InCsBr2Cl (I4/mmm, tetragonal)
functional: r²SCAN+rVV10
M_tot: 0.00 μB per formula unit

WRb2O4 (C2/m, monoclinic)
functional: HSEsol
M_tot: 0.00 μB per formula unit

KCoO2 (I-42d)
functional: r²SCAN+U+rVV10
M_tot: 0.00 μB per formula unit

SnPdS4 (R-3m, rhombohedral)
functional: r²SCAN+rVV10
M_tot: 0.00 μB per formula unit

Nb2PN (P63/mmc, hexagonal)
functional: r²SCAN+rVV10
M_tot: 0.00 μB per formula unit

Bi2Ac4O (I4/mmm, tetragonal)
functional: r²SCAN
M_tot: 0.00 μB per formula unit

NiVGe (P-62m, hexagonal)
functional: BEEF-vdW
remark: another spin order may be lower
M_tot: 1.31 μB per formula unit

ZnMg14CuO16 (Pmmm, orthorhombic)
functional: r²SCAN+U
M_tot: 0.00 μB per formula unit